First-principles data

| compound | symmetry | theory | wavelength of the reflectance dip [nm] | minimum reflectance of the dip [%] |
|---|---|---|---|---|
| YAuZn2 | Cmcm | r2SCAN | 530 | 47 |
| Pd3RhBa2As4 | P-4m2 | r2SCAN | 440 | 27 |
| PtRh2B2 | Cc | r2SCAN | 520 | 41 |
| BiSn2In | Fm-3m | r2SCAN+rVV10 | 620 | 78 |
| calcium ferrate(IV) | Imma | r2SCAN+U | 650 | 22 |
| Heusler AlZrNi2 | - | r2SCAN | 700 | 32 |
| SnIrFeHf | F-43m | r2SCAN | 570 | 39 |
| Sn3Au4Sr2Sb | P-4m2 | r2SCAN | 460 | 46 |
| Sn2AlLa2 | C2/m | r2SCAN | 490 | 45 |
| ZrInBi | I4/mmm | r2SCAN+rVV10 | 460 | 51 |
| In3PdBa | I4mm | r2SCAN | 440 | 45 |